Formula  Symmetry  Method  Result
trigonal Co2AlSi2 (cobalt aluminum silicide)  P-3m1  r2SCAN meta-GGA  isochoric heat capacity (50 K) 8.5 J/(mol K); isochoric heat capacity (100 K) 42.5 J/(mol K); isochoric heat capacity (200 K) 88.0 J/(mol K); isochoric heat capacity (298 K) 105.5 J/(mol K); isochoric heat capacity (600 K) 119.5 J/(mol K); isochoric heat capacity (1000 K) 123.0 J/(mol K)
Mg3Rh2AgIn3  P-62m  r2SCAN meta-GGA  energy above hull 82 meV/atom; cohesive energy 3.22 eV/atom; states at Fermi level 0.40 per eV per atom; unenhanced Sommerfeld coefficient 8.37 mJ/(mol K²); density 7.45 g/cm³
rhombohedral intermetallic Sc2Hf3Zn2  R3m  r2SCAN meta-GGA  energy above hull 92 meV/atom; cohesive energy 4.44 eV/atom; states at Fermi level 0.49 per eV per atom; unenhanced Sommerfeld coefficient 8.12 mJ/(mol K²); density 8.85 g/cm³; formation energy with spin-orbit coupling -0.140 eV/atom
cubic intermetallic LuRu  Pm-3m  PBEsol+DMFT  electronic heat capacity coefficient γ 4.000 mJ/(mol K²)
tetragonal YC2  I4/mmm  r2SCAN meta-GGA  heat capacity at constant pressure at 300 K 57.0 J/(mol K); specific heat at 300 K 0.506 J/(g K); electrons part of heat capacity 0.6 J/(mol K)
monoclinic LaYFe2Si4 (lanthanum yttrium iron silicide)  Pm  r2SCAN meta-GGA  energy above hull 37 meV/atom; cohesive energy 5.10 eV/atom; states at Fermi level 0.39 per eV per atom; unenhanced Sommerfeld coefficient 7.36 mJ/(mol K²); density 5.39 g/cm³
BaPt2Ge  Pmmn  r2SCAN meta-GGA  energy above hull 70 meV/atom; cohesive energy 5.11 eV/atom; states at Fermi level 0.35 per eV per atom; unenhanced Sommerfeld coefficient 3.24 mJ/(mol K²); density 10.48 g/cm³; formation energy with spin-orbit coupling -0.760 eV/atom
monoclinic intermetallic Pd8In2Sn  C2/m  r2SCAN meta-GGA  energy above hull 44 meV/atom; cohesive energy 4.19 eV/atom; states at Fermi level 0.43 per eV per atom; unenhanced Sommerfeld coefficient 11.3 mJ/(mol K²); density 11.16 g/cm³; formation energy with spin-orbit coupling -0.471 eV/atom